FSbSr2 (space group P4/nmm, No. 129); r²SCAN; unit cell volume (8 atoms) 221.4 Å³
alpha-iron; MACE-MPA-0 (machine-learned potential); unit cell volume (2 atoms) 23.80 Å³
AgF12Fe3Rb2 (space group C2/m, No. 12); PBE+U; unit cell volume 602.6 Å³; number of formula units Z 2; volume per atom 16.74 Å³
Ag6Zn (space group C2/m, No. 12); HISS; unit cell volume 241.8 Å³; number of atoms in the cell 14; volume per atom 17.27 Å³
Co7Ru (space group I4/mmm); PBEsol (remark: doubtful: it relaxed to a cell whose proportions differ from the given one's by over 8%); unit cell volume (Z = 2) 176.7 Å³
AlNaSi (space group P4/nmm, No. 129); PBE+D3(BJ); unit cell volume 119.8 Å³; number of formula units Z 2
AlRu2W (space group Fm-3m, No. 225); r²SCAN; unit cell volume (Z = 4) 226.1 Å³; volume per atom 14.13 Å³
GaLaMgZn2 (space group I-4m2, No. 119); TM; unit cell volume (Z = 2) 201.9 Å³; volume per atom 20.19 Å³
Li3Zn (space group Fm-3m, No. 225); PET-OMat-S (machine-learned potential); unit cell volume (Z = 4) 261.5 Å³; volume per atom 16.34 Å³
cobalt phosphorus trisulfide (space group C2/m, No. 12); optB88-vdW; unit cell volume 357.6 Å³; number of atoms in the cell 20
GeSrTe2 (space group P4/mmm, No. 123); PBEsol; unit cell volume (Z = 1) 125.6 Å³
K2AgF4 (space group P21/c); r2SCAN+rVV10; unit cell volume 242.8 Å³; number of formula units Z 2
Sc4CuZn2Ga (space group R-3m); r²SCAN; unit cell volume (hexagonal axes) 435.4 Å³; number of atoms in the cell 24
C26H18N4Ni (space group Cmc2_1, No. 36); LDA; unit cell volume (Z = 4) 1673 Å³
zircon-type thulium phosphate; r²SCAN; unit cell volume (24 atoms) 275.3 Å³; volume per atom 11.47 Å³
ScZn2 (space group P-62m); BEEF-vdW; unit cell volume 159.5 Å³; number of formula units Z 3; volume per atom 17.72 Å³